{"compound": "Pt3Si4", "space_group": "Pnma, orthorhombic", "method": "DFT (r2SCAN)", "root mean square Fermi velocity [10⁵ m/s]": 5.81, "Drude plasma frequency for E ∥ a [eV]": 2.81, "plasma frequency ωp along b [eV]": 4.30, "ħω_p,c [eV]": 3.07}
{"compound": "Pb4As3", "space_group": "R-3m, rhombohedral", "method": "DFT (r2SCAN)", "root mean square Fermi velocity [10⁵ m/s]": 7.57, "Drude plasma frequency for E ∥ a [eV]": 4.59, "plasma frequency ωp along b [eV]": 4.59, "ħω_p,c [eV]": 3.41}